Calculated properties

r2SCAN meta-GGA predicts that AlB2Fe2 (space group Cmmm) has a percentage lattice strain Δa/a at 1% volume dilatation of 0.30, a percent change in lattice parameter b per 1% change in volume of 0.35 and a Δc/c (%) per 1% ΔV/V of 0.35. r²SCAN+U gives In2O4W (space group P-3m1) a percentage lattice strain Δa/a at 1% volume dilatation of 0.36 and a Δc/c (%) per 1% ΔV/V of 0.29. r²SCAN+rVV10 predicts that Ag4Se4Zr (space group I-42m) has a percentage lattice strain Δa/a at 1% volume dilatation of 0.23 and a Δc/c (%) per 1% ΔV/V of 0.54. r2SCAN meta-GGA predicts that Cu2O4Zn (space group I4_1/amd) has a percentage lattice strain Δa/a at 1% volume dilatation of 0.10 and a Δc/c (%) per 1% ΔV/V of 0.80. r2SCAN meta-GGA gives Ca9F14O2 (space group P-3) a percentage lattice strain Δa/a at 1% volume dilatation of 0.32 and a Δc/c (%) per 1% ΔV/V of 0.36. r2SCAN meta-GGA gives GePt3 (space group I4/mcm) a percentage lattice strain Δa/a at 1% volume dilatation of 0.39 and a Δc/c (%) per 1% ΔV/V of 0.23. r2SCAN meta-GGA gives calciotantite (CaO11Ta4) a percentage lattice strain Δa/a at 1% volume dilatation of 0.36 and a Δc/c (%) per 1% ΔV/V of 0.28. r2SCAN meta-GGA gives InPtSr (space group Pnma) a percentage lattice strain Δa/a at 1% volume dilatation of 0.39, a percent change in lattice parameter b per 1% change in volume of 0.31 and a Δc/c (%) per 1% ΔV/V of 0.29.